Simulation summary

| compound | space group | functional | remark | total spin moment per formula unit [μB] |
|---|---|---|---|---|
| tetragonal Mo₂N | - | r²SCAN | - | 0.00 |
| Ca4InN | Cmcm | r2SCAN+rVV10 | - | 0.11 |
| Be3TeO6 | R-3 | r²SCAN | - | 0.00 |
| CsLiMn2P2 | P4/nmm | r2SCAN+rVV10 | - | 0.00 |
| TmAuS2 | Pnma | r²SCAN | 4f moments left out | 0.00 |
| Cr2CoP3 | Pm | r²SCAN | - | 0.00 |
| Sc2InO | P63/mmc | r²SCAN | - | 0.00 |
| Mn₄Pd₃Cu | P4/mmm | HISS | not the ground state | 19.0 |
| BiInO₄ | Cmmm | r²SCAN | - | 0.00 |
| MgNiGa₂ | Cmcm | r²SCAN | - | 0.00 |
| Al₃O₄F | Cmcm | r²SCAN | - | 0.00 |
| orthorhombic GeS | Pnma | optB86b-vdW | - | 0.00 |
| HfTe | P-6m2 | rev-vdW-DF2 | - | 0.00 |
| SrLa₆ThZr₆N₁₄ | R-3 | r²SCAN | - | 0.00 |
| YbY₂HfSe₆ | R3 | r²SCAN | - | 0.00 |
| Ga₄Bi₃Sb | I-42m | r2SCAN+rVV10 | - | 0.00 |
| VCoIr | P2₁/m | r²SCAN | - | 0.71 |
| Co₂Ag | I4/mmm | GGA-PBEsol | another spin order may be lower | 3.23 |
| SiP₄SeCl₂ | P2₁/c | r2SCAN+rVV10 | - | 0.00 |
| Ba₂Rh₃ | P-3m1 | r2SCAN+rVV10 | - | 1.4 |
| Li5Tl2 | R-3m | GGA-PBEsol | - | 0.00 |
| Ca₄CrV₃O₁₂ | P-1 | r2SCAN+U | - | 0.00 |
| HgFeRh₄Al₂ | P4/mmm | HSE | another spin order may be lower | 4.73 |
| ferberite (FeWO4) | P2/c | r2SCAN+D4 | in its own antiferromagnetic order | 0.00 |